crystal; space group; system; functional; remark; result
Y2P4O13; C2221; electrons; HSE06 + SOC; -; "Seebeck coefficient at 900 K (doping 1e+18 per cm³) -559 μV/K; Seebeck coefficient at 900 K (doping 1e+19 per cm³) -362 μV/K; Seebeck coefficient at 900 K (doping 1e+20 per cm³) -174 μV/K; Seebeck coefficient at 900 K (doping 1e+21 per cm³) -35 μV/K"
RuW/HfO2 gate stack; -; -; DFT (r2SCAN); "a learned potential made the glass; this method failed a lab check: effective work function on HfO₂"; effective work function 4.09 eV
cubic Sc12Ni6Ge; Im-3, No. 204; -; DFT (r2SCAN); -; volume 18.8 Å³/atom
triclinic ZnNi2O4; P1, No. 1; -; r2SCAN+U shifted to the HSE06 gap; -; "refractive index at 589 nm (at 36° from c) 3.14; refractive index at 589 nm (at 44° from a) 3.29; refractive index at 589 nm (at 34° from b) 3.47"